DFT results

With PET-OMAD-S+D3(BJ) (machine-learned potential), we obtain for GaB7N4P4 (Pmm2, orthorhombic) a volume of the unit cell (Z = 1) of 189.6 Å³ and a volume per atom of 11.85 Å³.
With PET-OMat-S (machine-learned potential), we obtain for SnTi5 (Cmmm, orthorhombic) a volume of the conventional unit cell of 215.0 Å³, a number of atoms in the cell of 12 and a volume per atom of 17.92 Å³.
Calculations on TaAlSn2O6 (P4/mmm, tetragonal) with DFT-PBE yield a cell volume of 123.1 Å³, a number of formula units Z of 1 and a volume per atom of 12.31 Å³.
With DFT (r2SCAN), we obtain for GeRuSe (Pmn21) a volume of the conventional unit cell of 104.0 Å³ and a number of atoms in the cell of 6.
Calculations on ordered Mg0.25Cd0.5Zn0.25Se (Pmm2, orthorhombic) with DFT (r2SCAN) yield a cell volume V of 212.6 Å³ and a number of atoms in the cell of 8.
Calculations on SnPdNd (Pnma, orthorhombic) with DFT (r2SCAN) yield a cell volume V (12 atoms) of 282.1 Å³ and a volume per atom of 23.51 Å³.
Calculations on MgHg3S2Te2 (Amm2) with DFT (r2SCAN) yield a unit cell volume (16 atoms) of 477.9 Å³.
With SevenNet-l3i5 (machine-learned potential), we obtain for rock-salt germanium monosulfide a volume of the unit cell (8 atoms) of 162.0 Å³ and a volume per atom of 20.25 Å³.
With r2SCAN+rVV10, we obtain for SnLa2Te5 (Pbam, orthorhombic) a unit-cell volume (Z = 2) of 504.0 Å³.
Calculations on rutile vanadium dioxide with PET-OMat-S (machine-learned potential) (remark: doubtful: it relaxed to a cell whose proportions differ from the given one's by over 8%) yield a unit cell volume (6 atoms) of 61.81 Å³.
Calculations on Be2HgCdTe4 (P3m1, trigonal) with hybrid DFT (HSE06) yield a conventional cell volume of 228.2 Å³ and a number of formula units Z of 1.
Calculations on lithium orthoantimonate (P-43m, cubic) with DFT (LDA) yield a unit cell volume (8 atoms) of 147.4 Å³.
Calculations on ordered Ba0.5Sr0.5Ta2O6 (P2/m, monoclinic) with MACE-MPA-0 (machine-learned potential) yield a volume of the unit cell of 252.2 Å³, a number of atoms in the cell of 18 and a volume per atom of 14.01 Å³.
With DFT (r2SCAN), we obtain for WNbGaO6 (P-42_1m, tetragonal) a unit cell volume (18 atoms) of 196.0 Å³.
Calculations on cadmium oxide (P6_3/mmc, hexagonal) with PET-OMat-S (machine-learned potential) yield a unit cell volume of 64.30 Å³ and a number of atoms in the cell of 4.
Calculations on Li4NbSe2Cl3 (R-3m) with r2SCAN+rVV10 yield a volume of the unit cell (hexagonal axes) of 1015 Å³ and a number of formula units Z of 6.
With DFT-PBEsol, we obtain for WCoAs2 (P6_3/mmc, hexagonal) a unit-cell volume (8 atoms) of 116.6 Å³ and a volume per atom of 14.57 Å³.
With r2SCAN+rVV10, we obtain for SiTeS (I2_12_12_1, orthorhombic) a unit-cell volume of 333.0 Å³ and a number of formula units Z of 4.
With DFT-PBEsol, we obtain for Ag2GeSTe2 (Cmc2_1, orthorhombic) a conventional cell volume of 647.1 Å³ and a number of atoms in the cell of 24.
With MACE-MPA-0 (machine-learned potential), we obtain for Pt4AlTa (F-43m, cubic) a volume of the conventional unit cell (24 atoms) of 395.3 Å³.
With DFT-PBE, we obtain for Ga2AlP3 (I-4m2) a unit cell volume (Z = 2) of 254.1 Å³ and a volume per atom of 21.17 Å³.
With DFT (r2SCAN), we obtain for RuPb2CaO6 (R-3, rhombohedral) a unit cell volume (hexagonal axes, 30 atoms) of 413.4 Å³ and a volume per atom of 13.78 Å³.
With DFT-PBEsol, we obtain for Ga4InCuO8 (F-43m, cubic) a unit cell volume (Z = 4) of 609.5 Å³ and a volume per atom of 10.88 Å³.
With DFT-PBEsol, we obtain for Au4CuPd3 (Cmmm, orthorhombic) a unit cell volume of 245.9 Å³, a number of atoms in the cell of 16 and a volume per atom of 15.37 Å³.